Within sX-LDA, tetragonal Ag₂InBS₄ (I4̄) ((001) plane strained biaxially by +3%, remaining dimensions unchanged) is found to have a calculated smallest direct gap of 1.972 eV.

Within HLE17, SrSnF6 (P312) (+3.6% shear strain between [11-20] and [1-100]) is found to have a calculated smallest direct gap of 6.735 eV.

CaZn2O3 (Immm) (at 5 GPa) was studied in GGA-PBEsol, where its calculated smallest direct gap equals 1.995 eV.

Within N12-SX, trigonal CsRbCdFeH₆ (P3m1) is found to have a calculated smallest direct gap of 3.748 eV.

Within DD-RSH-CAM, Ba2MgCdZn2Se6 (C2/m) is found to have a calculated smallest direct gap of 3.290 eV.

Within MS2, half-Heusler ZrNiGe (F4̄3m) (-1.5% isotropic strain within the (001) plane) is found to have a calculated smallest direct gap of 1.001 eV.

orthorhombic ordered LiBeAs₀.₂₅P₀.₇₅ (Imm2) was studied in HSE, where its calculated smallest direct gap equals 2.103 eV.

H4SnNBr3 (R3) was studied in GAM, where its calculated smallest direct gap equals 2.422 eV.

Within DFT-LDA, trigonal Be₃Cd₃SeTe₅ (P3m1) (keeping the Be₃Zn₃SeTe₅ lattice) is found to have a calculated smallest direct gap of 0.780 eV.

orthorhombic ZnCd₂S₃ (Cmc2₁) was studied in HSEsol, where its calculated smallest direct gap equals 2.374 eV.

LaCN2Cl (P21/m) (-2.4% biaxial strain in the (001) plane) was studied in GGA-PBEsol, where its calculated smallest direct gap equals 3.673 eV.

Within r²SCAN, tetragonal AgBiF₄ (P4/mmm) is found to have a calculated smallest direct gap of 2.507 eV.

Within HSE, Ca2OSe (I-42d) is found to have a calculated smallest direct gap of 3.891 eV.

cristobalite-like GeSe2 (I-42d) was studied in B3PW91, where its calculated smallest direct gap equals 3.091 eV. Experiment gives GeSe2 (P21/c) a band gap of 2.5 eV (crystalline).

tetragonal MgTeO₄ (I4̄) (keeping the MgSeO₄ lattice) was studied in HSEsol, where its calculated smallest direct gap equals 5.192 eV.

Mg4Cd2TeSe5 (P1) (-1% uniaxial strain along [001]) was studied in HSE, where its calculated smallest direct gap equals 2.673 eV.